Crystal, Symmetry, System, Theory, Remark, Result, observed
beta-ferric phosphate, -, -, r2SCAN+U, -, m_e* in the ab plane 12 m0, -
Ba4Sb2O, "P21/m, #11", -, r2SCAN+rVV10, -, stiffness matrix element C44 18.1 GPa; stiffness matrix element C55 18.9 GPa; stiffness matrix element C66 11.4 GPa; stiffness matrix element C15 -17.2 GPa; stiffness matrix element C25 0.1 GPa; stiffness matrix element C35 2.6 GPa, -
Ba2Au4In3Ga, P-4m2, -, r2SCAN meta-GGA, -, R(450 nm) 64 %; R(550 nm) 67 %; R(633 nm) 70 %; R(650 nm) 70 %, -
NiAuAg2, "R3m, #160", -, r2SCAN meta-GGA, -, lowest q = 0 optical phonon frequency ν_opt (minus sign if imaginary) 49.22 cm^-1, -
Gd3Cu2CmO8, "P4mm, #99", -, r2SCAN meta-GGA, -, Cu–O nearest-neighbor distance 1.94 Å; Gd–O nearest-neighbor distance 2.27 Å; shortest Cm–O bond length 2.30 Å, -
Ca3SbBrCl2, "P4/mmm, #123", -, WC, -, calculated VBM–CBM gap 1.68 eV, -
Al(TeO3)F, P21/c, at 300 K, r2SCAN meta-GGA, -, 50% thermal conductivity accumulation frequency at 100 nm grain size 88 cm^-1; 90% thermal conductivity accumulation frequency at 100 nm grain size 289 cm^-1, -
La5Ga2Sn5, "C2/m, #12", -, r2SCAN meta-GGA, -, real relative permittivity (n² − k²) at 633 nm 1.5; imaginary dielectric function ε_2(633 nm) 19, -
(100)-oriented CaGe2O5 surface, "Pbam, #55", terminated by 2 O over Ca, r2SCAN meta-GGA, -, γ_surf 1.19 J m⁻², -
(100)-oriented FeCo3 surface, "I4/mmm, #139", t_film = 3.5 Å, MEAM (force field), -, γ_surf 2.07 J m⁻², -
(10-10)-oriented BaPt5 surface, "P6/mmm, #191", "terminated by BaPt over Pt and, on the other side, terminated by Pt over 2 Pt", r2SCAN meta-GGA, -, mean E_surf 1.46 J m⁻²; isotropic part of the mean tensile surface stress 1.3 N/m, -
MgS2O6F2, P-3, -, r2SCAN and r2SCAN+rVV10, -, static relative permittivity 3.7, -
Hf2MoCoIr2Si3, "Amm2, #38", -, r2SCAN meta-GGA, -, net magnetic moment μ 0.17 μB per atom, -
C6H3N3O9, P21, -, r2SCAN+rVV10, -, formation energy per atom -0.38 eV per atom, -
Ga4SbBi3, P-43m, -, SCAN, -, reflectivity R(λ = 589 nm) 41.85 %; 589 nm extinction coefficient 1.996; n(193 nm) 0.704; 193 nm extinction coefficient 2.132, -
Ag3Ga2Sn2, "P-1, #2", -, r2SCAN meta-GGA, -, Bader partial charge averaged over Ag sites -0.21 e; Bader partial charge averaged over Ga sites 0.10 e; Bader partial charge averaged over Sn sites 0.21 e, -
K2Li3GaO4, "P21/c, #14", -, r2SCAN meta-GGA, -, B/G 1.63; longitudinal sound velocity 6.07 km s⁻¹; transverse elastic wave velocity v_t 3.53 km s⁻¹; average sound speed v_avg 3.91 km s⁻¹; Debye temp. 506 K; minimum phonon thermal conductivity 1.4 W m-1 K-1, -
YGe, "Cmcm, #63", -, r2SCAN meta-GGA, -, compression modulus 82 GPa, -
Zr3NiPdAuZn3, "P-6, #174", -, r2SCAN meta-GGA, -, C_abs/V of a small sphere in water (400–700 nm) 14 μm²/μm³; C_abs/V of a small sphere in water (700–1350 nm) 4.8 μm²/μm³, -
β-iron(II) sulfate, -, -, BEEF-vdW, -, local spin moment on Fe 3.35 μB, "FeSO4 (orthorhombic, Cmcm): ordered moment 4.1 μB (for Fe, 4.2 K)"
AgCuCdSiS4, I-4, -, r2SCAN+SOC, "The undoped crystal's own electrons and holes change the coefficient by 10 μV/K or more up to 10¹⁸ per cm³ at 900 K, and the second set's often at heavier doping and lower temperature too. Those values hang on the gap, and on giving electrons and holes the same relaxation time. r2SCAN usually makes a gap too narrow. HSE06 gives these bands a gap of 2.10 eV", intrinsic carrier concentration n_i at T = 900 K 3.8e+16 per cm³, -
RhSi2O(PO4)3, P321, -, r2SCAN meta-GGA, -, highest phonon frequency ω_max 1289 cm^-1; zone-center wavenumber ν_LO of the highest longitudinal mode 1289 cm^-1; average phonon frequency ⟨ω⟩ 555 cm^-1; first-moment Debye temperature 1064 K; widest phononic band gap 174 cm^-1; zero-point energy (ZPE) 103.1 meV atom⁻¹, -
Y3Al, "P63/mmc, #194", -, r2SCAN meta-GGA, -, density of states at the Fermi energy 0.92 per eV per atom, -
C24H20N2O6, "P-1, #2", -, r2SCAN+rVV10, -, hull distance 188 meV atom⁻¹; energy of cohesion 5.22 eV per atom; ρ 1.51 g/cm3, -